Simulation summary

r²SCAN+rVV10 run on Rb2Bi2NpS6 (C2/m, No. 12) finished: atomic volume = 30.3 Å³ per atom
PBEsol run on LuScMn4C4 (F222, No. 22) finished: atomic volume = 10.6 Å³ per atom
r2SCAN run on Na4CdOF4 (P42/m) finished: atomic volume = 12.3 Å³ per atom
SevenNet-l3i5 (machine-learned potential) run on antiperovskite Cr3SnN finished: atomic volume = 12.2 Å³ per atom